DFT results

ZnIrHfSc (F-43m) by DFT (r2SCAN) => heat of formation -0.71 eV per atom
Ir2NiLa (R-3m) by DFT (r2SCAN) => heat of formation -0.58 eV per atom
Ni6Ag2SnPb11 (Pm) by DFT-PBEsol => heat of formation 0.08 eV per atom
AlZnHf2 (P4/mmm) by r²SCAN+SOC => heat of formation -0.29 eV per atom
BaCaB2O5 (P21/c) by DFT (r2SCAN) => heat of formation -3.04 eV per atom
PdNiZrSi2 (I-4m2) by hybrid DFT (HSE06) => heat of formation -0.87 eV per atom
TlY2CsTe4 (P-6m2) by WC => heat of formation -1.29 eV per atom
Ta2W2O11 (R-3m), sheet, 1 layer by rVV10 => heat of formation -2.56 eV per atom
BiIrO3 (Pc) by r²SCAN+rVV10 => heat of formation -1.03 eV per atom
Sc4C2BiS (P-6m2) by DFT (r2SCAN) => heat of formation -1.17 eV per atom
3R-ZrCl2 (R3m) by PBE+D3 => heat of formation -1.83 eV per atom; vs experiment: ZrCl2 (phase not stated): formation enthalpy = -502 kJ/mol (298.15 K)
W2TiTaSi4C8 (Cm) by DFT (r2SCAN) => heat of formation -0.02 eV per atom
RuPtAg (P4/nmm) by DFT (r2SCAN) => heat of formation -0.01 eV per atom
elpasolite LuNaCs2F6 by DFT (r2SCAN) => heat of formation -3.59 eV per atom
CdCu2SiO2Te2 (C2) by SevenNet-0 (machine-learned potential) => heat of formation -0.74 eV per atom
Al3W (I4/mmm) by DFT (r2SCAN) => heat of formation -0.12 eV per atom